rVV10 predicts that V2CAs in P63/mmc has a volume of the conventional unit cell of 97.52 Å³ and a number of formula units Z of 2. LDA predicts that Mn2AsCl in P4mm (remark: not the ground state) has a volume of the conventional unit cell of 65.43 Å³, a number of atoms in the cell of 4 and a volume per atom of 16.36 Å³. GGA-PBEsol gives Sn4S5Te2Se in Cm, monoclinic a volume of the conventional unit cell of 621.1 Å³ and a number of formula units Z of 2. GFN1-xTB (tight binding) gives Ga2InBN4 in Pm, monoclinic a volume of the conventional unit cell of 94.45 Å³ and a number of atoms in the cell of 8.